Computed values

crystal	symmetry	functional	result
Pb3TeO4I2	Amm2, no. 38	r2SCAN+rVV10	volume of the conventional unit cell (Z = 2) 442.8 Å³
HfOs	Pm-3m, no. 221	PET-MAD-S 1.6 (machine-learned potential)	unit cell volume (2 atoms) 34.18 Å³; volume per atom 17.09 Å³
CuAl3	Pm-3m	GGA-PBEsol	unit cell volume 58.53 Å³; number of formula units Z 1
SrCaAu2Sn2	P-3m1, no. 164	LDA	cell volume V 144.1 Å³; number of atoms in the cell 6
TaVO5	Pmc21	GGA-PBEsol	unit cell volume (14 atoms) 217.3 Å³; volume per atom 15.52 Å³
FeN2	Pnnm, no. 58	r²SCAN	cell volume V (Z = 2) 45.11 Å³; volume per atom 7.518 Å³
ordered AlP0.5Sb0.5	P3m1, no. 156	GGA-PBEsol	unit cell volume 97.91 Å³; number of atoms in the cell 4
ThHfO4	P-4m2, no. 115	r²SCAN	cell volume (6 atoms) 76.14 Å³
ZnHgSn2As4	I-4	r2SCAN+D3(BJ)+SOC	volume of the conventional unit cell 421.4 Å³; number of formula units Z 2
ordered Hg0.4Zn0.6Se	R3m, no. 160	GGA-PBEsol	unit cell volume (hexagonal axes) 747.9 Å³; number of atoms in the cell 30; volume per atom 24.93 Å³
In4Sc2Ag5Pd	I4mm, no. 107	r²SCAN	volume of the conventional unit cell 474.8 Å³; number of formula units Z 2
HfSe2IBr	C2, no. 5	BEEF-vdW	cell volume V 659.6 Å³; number of formula units Z 4
Zn2Ga2O5	R3m, no. 160	MACE-MPA-0+D3(BJ) (machine-learned potential)	conventional cell volume (hexagonal axes, 27 atoms) 302.6 Å³
HgZn3STe3	P3m1	Stillinger-Weber (force field)	unit cell volume 216.8 Å³; number of atoms in the cell 8; volume per atom 27.10 Å³
Zn2InGaO5	P6_3/mmc, no. 194	HSE	unit cell volume 211.5 Å³; number of formula units Z 2; volume per atom 11.75 Å³
RhCo	R-3m, no. 166	GGA-PBEsol	conventional cell volume (hexagonal axes) 146.1 Å³; number of formula units Z 6
Cs4TiO4	P-1	r²SCAN	cell volume 459.4 Å³; number of atoms in the cell 18; volume per atom 25.52 Å³
UNpMnB6	Pbam, no. 55	r²SCAN	volume of the conventional unit cell 374.0 Å³; number of atoms in the cell 36
La2BiAsO6	Cmc21	r²SCAN	conventional cell volume (40 atoms) 674.0 Å³
Ba2ZnSeO6	Fm-3m, no. 225	BEEF-vdW	unit cell volume (40 atoms) 532.5 Å³; volume per atom 13.31 Å³
Cr4N	Cmmm, no. 65	LDA	unit-cell volume 99.28 Å³; number of formula units Z 2; volume per atom 9.928 Å³
ScPt5In2	I4/mmm, no. 139	GGA-PBEsol	volume of the conventional unit cell (16 atoms) 262.1 Å³
Nb2Cr2C3	C2/m, no. 12	r²SCAN	unit cell volume (Z = 2) 155.7 Å³
La2CoSn4	P-1, no. 2	r²SCAN	unit cell volume (Z = 2) 372.3 Å³